YbCsS2 in P63/mmc, hexagonal, at a temperature of 600 K; r2SCAN+rVV10; cubic force at classical thermal amplitudes (% of harmonic) 30; Γ_4ph as a percentage of Γ_total for heat-carrying phonons 31; off-diagonal contribution to lattice thermal conductivity in percent 3
Rb3Pr3P4S16 in P-1; HSE06 hybrid DFT (remark: 4f levels left out); calculated Eg^dir 3.29 eV
half-Heusler SnPtTi (110) in F-43m, cubic; r2SCAN meta-GGA; specific surface energy 1.9 J/m^2
NbTa2O6 in P42/mnm, tetragonal; r2SCAN meta-GGA; magnitude of the Nb quadrupole coupling constant 86.7 MHz; position of the highest-frequency peak in the niobium NQR spectrum 13.8 MHz
SrLa3MgAlO8 in Amm2, holes; r2SCAN + spin-orbit coupling; Seebeck coefficient α for a doping density of 1e+18/cm³ at 600 K 774 μV K⁻¹; Seebeck coefficient α for a doping density of 1e+19/cm³ at 600 K 576 μV K⁻¹; Seebeck coefficient α for a doping density of 1e+20/cm³ at 600 K 378 μV K⁻¹; Seebeck coefficient α for a doping density of 1e+21/cm³ at 600 K 185 μV K⁻¹
TlNaTeCl6 in P-31c, trigonal; HSE06 hybrid DFT; calculated band gap 3.1 eV
ZnLa3Si2 in Pnma, orthorhombic; r2SCAN meta-GGA; Bader volume averaged over La sites 26.1 Å3; Bader volume averaged over Zn sites 20.0 Å3; Bader volume averaged over Si sites 30.8 Å3
BiY3K4O8 in R-3m, rhombohedral; r2SCAN meta-GGA; effective mass of electrons 1.60 m0